First-principles data

TaWGeSi3 (P4mm) / PBEsol / unit cell volume (Z = 1): 85.42 Å³ / volume per atom: 14.24 Å³
BaAl2As2 (P63/mmc) / LDA / unit cell volume (Z = 2): 251.6 Å³
HfZrOsPdSb2 (R3m) / PBEsol / unit cell volume (hexagonal axes, 18 atoms): 374.4 Å³
Co4PdPt4Ni4 (I4/m) / PET-OMat-S (machine-learned potential) / unit cell volume (Z = 2): 333.5 Å³
Ta2Nb3P5 (P-6m2) / PBE / unit cell volume (10 atoms): 160.4 Å³
Sc2PSe (C2/m) / r2SCAN / unit cell volume: 155.7 Å³ / number of formula units Z: 2
LaW2As5 (P-1) / r²SCAN+rVV10 / unit cell volume: 649.6 Å³ / number of atoms in the cell: 32
LiYS2 (R-3m) / MACE-MPA-0+D3(BJ) (machine-learned potential) / unit cell volume (hexagonal axes, Z = 3): 232.5 Å³
NaCdFe2F9 (C2/c) / PBE+U / unit cell volume (Z = 4): 675.5 Å³ / volume per atom: 12.99 Å³
Ti3Ni2Al4 (C222) / EAM (force field) (remark: doubtful: it relaxed to a cell whose proportions differ from the given one's by over 8%) / unit cell volume (18 atoms): 289.4 Å³
Pd2PtCu5 (I4/mmm) / r2SCAN / unit cell volume: 206.2 Å³ / number of formula units Z: 2 / volume per atom: 12.89 Å³
ZnCd3TeSe2S (Cm) / r2SCAN / unit cell volume (16 atoms): 445.1 Å³
Cs3RbTe4 (Pm) / PET-OMAD-S (machine-learned potential) / unit cell volume (8 atoms): 331.5 Å³ / volume per atom: 41.44 Å³
K2ZrSb2Se6 (C2/m) / r²SCAN+rVV10 / unit cell volume: 656.5 Å³ / number of formula units Z: 2
N2S3O (Cc) / optB86b-vdW / unit cell volume: 439.9 Å³ / number of formula units Z: 4 / volume per atom: 18.33 Å³
alpha-cristobalite GeO2 (P41212) / SevenNet-0+D3(BJ) (machine-learned potential) / unit cell volume: 173.8 Å³ / number of formula units Z: 4
GaB4As3PSb (P1) / PBEsol / unit cell volume (Z = 1): 155.0 Å³ / volume per atom: 15.50 Å³
Hg4Ag5 (I4/mmm) / r2SCAN / unit cell volume: 352.3 Å³ / number of formula units Z: 2
hollandite-type BaTi6O12 (I4/m) / r²SCAN+U / unit cell volume: 921.9 Å³ / number of formula units Z: 4
Nb3PbC (Cmcm) / PET-MAD-S 1.6 (machine-learned potential) / unit cell volume (20 atoms): 339.6 Å³
TiNI (P3m1) / r²SCAN+rVV10 / unit cell volume (Z = 1): 57.99 Å³
SrCo2P2O8 (P-1) / PBE+U / unit cell volume (Z = 2): 367.4 Å³
LaZnSb (P3m1) / r²SCAN+rVV10 / unit cell volume (Z = 1): 78.54 Å³
ZrRhAu2 (P4/mmm) / HISS / unit cell volume (4 atoms): 68.00 Å³
ScInZnSe3 (Cmcm) / TM / unit cell volume (24 atoms): 564.6 Å³ / volume per atom: 23.52 Å³
Ba2Sr2S3O (I4/mmm) / SG4 / unit cell volume (16 atoms): 432.8 Å³
3C-SiC (F-43m) / PBE / unit cell volume: 84.40 Å³ / number of atoms in the cell: 8
Mg3TiCo4 (P4/mmm) / MACE-MPA-0 (machine-learned potential) / unit cell volume: 109.0 Å³ / number of formula units Z: 1
c-HfO2 / SevenNet-l3i5+D3(BJ) (machine-learned potential) / unit cell volume (Z = 4): 128.9 Å³
YInHfTe5 (P21/c) / r²SCAN+rVV10 / unit cell volume: 2148 Å³ / number of atoms in the cell: 64
ferroselite (FeSe2) / PET-OMat-S (machine-learned potential) / unit cell volume: 99.56 Å³ / number of formula units Z: 2 / volume per atom: 16.59 Å³
Au4ICl3 (Cmm2) / r²SCAN+rVV10 / unit cell volume: 419.0 Å³ / number of formula units Z: 2